compound  symmetry  theory  result
Se₆Ta₃V  P6₃22, #182  r2SCAN+rVV10  volume of the conventional unit cell 397.0 Å³; number of atoms in the cell 20
Bi₂S₂SnTe₂  R3m, #160  rVV10  volume of the conventional unit cell (hexagonal axes) 647.7 Å³; number of atoms in the cell 21
CoPTe  P213  r²SCAN  conventional cell volume 198.6 Å³; number of atoms in the cell 12; volume per atom 16.55 Å³
AsV  I4₁md, #109  PET-OMAD-S (machine-learned potential)  unit cell volume 117.3 Å³; number of formula units Z 4
B₇Cu₁₆HIn₈PbSe₃₁  P1, #1  r2SCANh  cell volume (64 atoms) 1327 Å³
HfVN2  P-6m2  GGA-PBE  cell volume V (4 atoms) 41.15 Å³
Al2AsP  P-4m2  DFT-LDA  unit-cell volume 84.50 Å³; number of formula units Z 1; volume per atom 21.12 Å³
CrWN2  P-3m1  SevenNet-l3i5 (machine-learned potential)  unit cell volume (Z = 1) 36.76 Å³; volume per atom 9.190 Å³
Hf9InSn2  P4/mmm  r²SCAN  unit-cell volume (Z = 1) 258.2 Å³
CaNiSi2  R-3m  HSE  unit cell volume (hexagonal axes) 209.5 Å³; number of formula units Z 3; volume per atom 17.46 Å³
Nb₂O₁₁SrTa₂  Cm, #8  GGA-PBEsol  volume of the unit cell 493.6 Å³; number of formula units Z 2; volume per atom 15.42 Å³
Mg₃Sn  Pm3̄m, #221  GGA-PBE  unit cell volume (4 atoms) 91.23 Å³; volume per atom 22.81 Å³
AsB₃Bi₄In₂  R3m, #160  MACE-MPA-0 (machine-learned potential)  unit cell volume (hexagonal axes, Z = 3) 740.4 Å³; volume per atom 24.68 Å³
AlB2-type B₂Cr  P6/mmm, #191  AM05  unit cell volume 22.02 Å³; number of atoms in the cell 3; volume per atom 7.340 Å³
Al₃La₂Ni₁₂Zn₂  R32, #155  r²SCAN  unit-cell volume (hexagonal axes) 769.5 Å³; number of formula units Z 3; volume per atom 13.50 Å³
Cl₄HNa₅  I4/mmm, #139  HSE  unit cell volume (20 atoms) 428.5 Å³